First-principles data

optPBE-vdW predicts that PbGe<sub>5</sub>Se<sub>6</sub> (space group P-62m, No. 189) (remark: doubtful: it includes the strain energy of another functional's geometry) has an enthalpy of mixing ΔH<sub>mix</sub> from the P63/mmc end members PbSe and GeSe of 11.54 meV atom⁻¹.